DFT results

compound, symmetry, theory, μ_spin(Yb) [μ_B]
Na1 P2 S6 Yb1, "P-1, no. 2", vdW-DF3-opt2, 0.52